SrPdF₆ (space group Fm-3m) by DFT (r2SCAN) -> a-axis lattice constant 8.603 angstrom, density 3.213 g/cm3, ⟨d_NN⟩ 1.969 angstrom, distance from fluorine to the closest atom in its first coordination shell 1.908 angstrom, distance from F to its farthest first-shell neighbor 1.908 angstrom